Crystal, Space group, Theory, Excess of the RPA's formation energy over the functional's [eV per atom]
LiMgPtGe, #216, derived from r²SCAN and from the RPA on formation and cohesion (on r²SCAN's orbitals), 0.037
PbHfS₃, #62, derived from r²SCAN and from the RPA on formation and cohesion (on r²SCAN's orbitals), 0.043